Simulation summary

With LAK, we obtain for β-Fe2PO5 a net magnetic moment of 0.00 μB/formula unit.
With DFT (r2SCAN), we obtain for CaCe2PuN4 (Imma) a net magnetic moment of 5.9 μB/formula unit.
Calculations on OsLi2Si (F-43m, no. 216) with DFT (r2SCAN) yield a net magnetic moment of 0.00 μB/formula unit.
With hybrid DFT (HSE06), we obtain for Ga2BeO4 (Pnma, no. 62) a net magnetic moment of 0.00 μB/formula unit.
With DFT-PBE, we obtain for Au2SrO2 (I4_1/amd, no. 141) a net magnetic moment of 0.00 μB/formula unit.
Calculations on W2N (P6_3/mmc, no. 194) with r2SCAN+rVV10 yield a net magnetic moment of 0.00 μB/formula unit.
With AM05+U, we obtain for Mn2LuSb2 (P-3m1, no. 164) a net magnetic moment of 0.00 μB/formula unit.
With hybrid DFT (HSE06), we obtain for CuAu-type PtNi a net magnetic moment of 1.47 μB/formula unit.
With DFT-PBEsol, we obtain for NiPtFe2 (Cmmm, no. 65) (remark: another spin order may be lower) a net magnetic moment of 6.35 μB/formula unit.
Calculations on LuB2O4F (Amm2) with DFT (r2SCAN) yield a net magnetic moment of 0.00 μB/formula unit.
With hybrid DFT (HSE06), we obtain for MnCu2GeS2Te2 (Fmm2, no. 42) (remark: other calculations of this phase find no net moment) a net magnetic moment of 5.00 μB/formula unit.
With DFT (r2SCAN), we obtain for GaY4CaS4 (I4/m, no. 87) a net magnetic moment of 0.00 μB/formula unit.